At the r²SCAN level, the (0001) surface of IrGe4 [P3121] (ending in 2 Ge over Ge and, on the other side, ending in Ge over Ir) shows a mean surface energy of 1.34 J/m² and a mean tensile surface stress averaged over directions of 0.5 N/m. At the HSE06 level, the (102) surface of ordered CuIn₀.₅Ga₀.₅S₂ [I4̄, #82] (top layer S, then Cu₂InGaS₂, from the bulk band edges) shows a surface electron affinity of 4.28 eV. According to r²SCAN, wurtzite-stannite Cu₂GeHgS₄ has a rms displacement along one axis at 298 K (Cu) of 0.127 Å, a rms displacement along one axis at 298 K (Hg) of 0.141 Å, a rms displacement along one axis at 298 K (Ge) of 0.089 Å and a rms displacement along one axis at 298 K (S) of 0.099 Å. At the PET-MAD-S 1.6 (machine-learned potential) level, CuMgRbTe₂ [I4̄m2, #119] shows an energy of formation of -0.89 eV per atom. At the LDA level, As₂In₃N [P3m1, #156] shows a lowest optical phonon at the zone centre (negative if imaginary) of 35.09 cm⁻¹. According to r²SCAN+rVV10, Si–N–H glass (43 at.% Si, 21 at.% N and 36 at.% H, 2.066 g/cc) (remark: a learned potential made the glass) has a mean Born charge (H) of -0.46 e, a mean Born charge (N) of -2.64 e and a mean Born charge (Si) of 1.68 e. According to r²SCAN, a dilute Si solute in Hf2Ag [I4/mmm] (remark: it replaces Ag; with a chemical potential of -0.32 eV for the replaced atom) has a heat of solution from its element of -0.89 eV. At the r²SCAN level, TaMo5 [C2/m] shows a permittivity at 633 nm (ε1) of -0.60 and a permittivity at 633 nm (ε2) of 29. At the HSE06 level, CsZnAs [P-6m2] shows a calculated smallest direct gap of 1.083 eV. According to r²SCAN+rVV10, C₁₆H₁₂B₂Mn₂O₆ [P2₁/c, #14] has a hole mass (along b) of 41 m_e. At the HSE06+D3 level, Sr3Sc2O5Br2 [I4/mmm] shows a calculated band gap of 5.86 eV. At the r²SCAN level, CoMg₂Sn₂ [P2₁/m, #11] shows an electrons per atom (filled shells, Co 3d) of 8.2, a band centre from the Fermi level (filled shells, Co 3d) of -1.48 eV, an electrons per atom (filled shells, Sn 5s) of 1.6, a band centre from the Fermi level (filled shells, Sn 5s) of -7.61 eV, an electrons per atom (filled shells, Sn 5p) of 3.4 and a band centre from the Fermi level (filled shells, Sn 5p) of -2.82 eV. According to GGA-PBEsol, AlBrCuGaS₃ [Cm, #8] has a lowest optical phonon at the zone centre (negative if imaginary) of 50.75 cm⁻¹. At the HSE06 level, O(F) in Ag₃F₆Na₃O₆W₂ [R3̄, #148] (remark: further charges may be stable) shows a transition level above valence band (0/-1) of 0.89 eV and a transition level below conduction band (0/-1) of 3.13 eV. According to r²SCAN+rVV10, CsTlSe [P4/nmm] has an energy of formation of -0.87 eV per atom. At the r²SCAN level, Ca₈ClP₅ [I4̄, #82] (at a temperature of 300 K) shows a median free path (heat carriers) of 11 nm, a median speed (heat carriers) of 2.9 km/s and a median lifetime (heat carriers) of 3.4 ps.